Computed values

## CdGeI4 [P-3m1]
G0W0 from r2SCAN (with r2SCAN's spin-orbit coupling added) results
theoretical least direct gap by G0W0 with spin-orbit coupling: 3.02 eV
theoretical excess of the least direct gap over the band gap by G0W0 with spin-orbit coupling: 0.16 eV